We ran DFT-r2SCAN on Heusler AgAuZn2 and found that its intrinsic resistivity at 300 K is 7 μΩ cm. We ran DFT-r2SCAN on Sc4GeTe3 in Cmmm and found that its intrinsic resistivity at 300 K is 35 μΩ cm. We ran DFT-r2SCAN on YScCTe in P-3m1 (on the lattice of YScCSe) and found that its intrinsic resistivity at 300 K is 38 μΩ cm. We ran DFT-r2SCAN on 1H-CaAlSi and found that its intrinsic resistivity at 300 K is 46 μΩ cm. When TiTa3C4 in Pm-3m is calculated with PBEsol with spin–orbit coupling, the intrinsic resistivity at 300 K is 15 μΩ cm. We ran DFT-PBEsol on ZnSc2Hf in P4/mmm (on the lattice of MgSc2Hf) and found that its intrinsic resistivity at 300 K is 77 μΩ cm. We ran DFT-r2SCAN on Zr5Ge3N in P6_3/mcm and found that its intrinsic resistivity at 300 K is 64 μΩ cm. We ran DFT-r2SCAN on antiperovskite Sc3InN in Pm-3m and found that its intrinsic resistivity at 300 K is 22 μΩ cm. We ran DFT-r2SCAN on Sc4Cu3 in R-3m (on the lattice of Sc4Ir3) and found that its intrinsic resistivity at 300 K is 53 μΩ cm. When VW3 in P4/mmm is calculated with DFT-r2SCAN, the intrinsic resistivity at 300 K is 4 μΩ cm. We ran DFT-PBEsol on Lu2ZrN3 in P-3m1 and found that its intrinsic resistivity at 300 K is 18 μΩ cm. When TbCd3 in P63/mmc is calculated with DFT-r2SCAN, the intrinsic resistivity at 300 K is 28 μΩ cm. When TiVP in Pnma is calculated with DFT-PBEsol, the intrinsic resistivity at 300 K is 33 μΩ cm.